Simulation summary

formula; space group; system; method; remark; result
rhombohedral HfTi₄S₈; R-3m; -; DFT (r2SCAN); -; "Hf 5d projected DOS at the Fermi level (states/eV per Hf atom) 0.35; Ti 3d projected DOS at the Fermi level (states/eV per Ti atom) 1.26; S 3p projected DOS at the Fermi level (states/eV per S atom) 0.096"
hexagonal Y₃RhPtIn₃Ge; P-6; -; DFT (r2SCAN); -; "volume-specific absorption cross-section σ_abs/V of a small sphere in H₂O (400–700 nm) 14 μm²/μm³; volume-specific absorption cross-section σ_abs/V of a small sphere in H₂O (700–1350 nm) 4.6 μm²/μm³"
zircon-type ZrSiO₄; -; lanthanum–yttrium defect pair (La_Zr–Y_Zr); PBE0; -; "binding energy E_b ((La_Zr–Y_Zr)× formed from La_Zr× + Y_Zr×, energy cost of separating the pair) 0.21 eV; binding energy E_b ((La_Zr–Y_Zr)′ formed from La_Zr× + Y_Zr′, energy cost of separating the pair) 0.03 eV; binding energy E_b ((La_Zr–Y_Zr)′′ formed from La_Zr′ + Y_Zr′, energy cost of separating the pair) -0.29 eV"
zinc-blende indium phosphide; F-43m; nitrogen–hydrogen defect pair (N_P–Hᵢ); hybrid DFT (HSE06); at or just beyond a band edge in HSE06; "trap level E_t − E_v (0/-) 1.44 eV; trap depth E_c − E_t (0/-) -0.08 eV"